r2SCAN+rVV10 predicts that GaSF (space group P3m1) has a m* of holes parallel to the (001) plane of 2.1 m0 and an effective mass of holes in the c direction of 1.7 m0.
DFT-r2SCAN gives Ca3TeO6 (space group R-3) a m* of holes parallel to the (001) plane of 3.8 m0 and an effective mass of holes in the c direction of 5.2 m0.
r2SCAN+U gives Pb4Fe3O8Cl (space group P4/mmm) a m* of holes parallel to the (001) plane of 0.69 m0.
DFT-r2SCAN predicts that Li4Sc3NpSe8 (space group R-3m) has a m* of holes parallel to the (001) plane of 0.67 m0 and an effective mass of holes in the c direction of 12 m0.